Gd3Cu2CmO8 (P4mm, tetragonal)
functional: HSE06
computed min. direct gap: 2.37 eV

La2MnAgAs2O2 (P-4m2, tetragonal), temperature: 300 K
functional: r2SCAN
median free path ℓ of the phonons that carry heat: 9.7 nm
median vg of heat-carrying phonons: 2.2 km s⁻¹
median heat-carrier lifetime: 6.4 ps

intermetallic Mg17IrAl11 (Cm, monoclinic), recoil-free γ-ray resonance absorption by iridium-193
functional: r2SCAN
isomer shift (IS) at the Ir site relative to Ir metal: 0.22 mm/s

yttrium oxytungstate (P212121, orthorhombic)
functional: r2SCAN
energy above the convex hull: 16 meV/atom
cohesive energy: 7.00 eV/atom
mass per unit volume: 6.50 g/cm3
DFT+SOC formation energy: -3.299 eV/atom
experiment: Y2WO6 (P2/c): formation enthalpy -2929 kJ/mol, or -3.373 eV/atom; Y2WO6 (P21/m): density 6630 kg/m³

C21H15NO8 (P1, triclinic)
functional: r2SCAN+rVV10
average QTAIM charge of C: 0.37 e
average QTAIM charge of H: 0.24 e
average QTAIM charge of O: -1.25 e
average QTAIM charge of N: -1.38 e

antifluorite rubidium oxide (Fm-3m, cubic)
functional: r2SCAN
computed E_gap: 1.8 eV

cobalt hydride (Co6H) (P-3m1, trigonal)
functional: r2SCAN
mass per unit volume: 8.72 g/cm3
cohesive energy: 4.35 eV/atom
density of states at the Fermi level: 0.55 per eV per atom

Y4Te7 (P-42m)
functional: HSE06
computed band gap including spin-orbit coupling: 0.00 eV

Ba2OSe (Cmc21)
functional: r2SCAN + SOC
energy separation of the spin-split valence bands: 13 meV
k-linear spin-splitting coefficient of the valence band: 0.17 eV Å
SOC-induced conduction-band spin splitting: 0.00 meV

intermetallic Sc6Zn3Al (P21/m, monoclinic)
functional: r2SCAN
average QTAIM charge of Sc: 1.27 e
average QTAIM charge of Zn: -1.82 e
average QTAIM charge of Al: -2.16 e

ThAsI (Pnma)
functional: r2SCAN+rVV10
modulus of rigidity (G): 23 GPa
Young's modulus (Y): 60 GPa

NbAgGa2 (P4/mmm)
functional: PBEsol
electron-phonon resistivity at 300 K: 10 micro-ohm cm

intermetallic HfNb (P4/nmm, tetragonal)
functional: r2SCAN
imaginary part of the interband dielectric function at 0.5 eV: 70
imaginary part of the interband dielectric function at 0.75 eV: 55
imaginary part of the interband dielectric function at 1 eV: 37
imaginary part of the interband dielectric function at 1.25 eV: 26
imaginary part of the interband dielectric function at 1.5 eV: 26
imaginary part of the interband dielectric function at 2 eV: 16

intermetallic Ca2Ru2Zn15 (R-3m, rhombohedral)
functional: r2SCAN
EFG Vzz (Ca): -0.02 ×10²¹ V/m²
EFG Vzz (Ru): 10.5 ×10²¹ V/m²
η of the EFG at Ru: 0.01
Ru quadrupolar coupling magnitude: 117 MHz
highest NQR transition frequency for Ru: 35.0 MHz

intermetallic Fe2PtAl (F-43m, cubic)
functional: r2SCAN
Pt atomic magnetic moment μ(Pt): 0.26 μB
Al atomic magnetic moment μ(Al): -0.07 μB

intermetallic La3Au2Zn3 (Cmcm, orthorhombic)
functional: r2SCAN
maximum ρλ over the transport axes: 26.9 ×10⁻¹⁶ Ω m²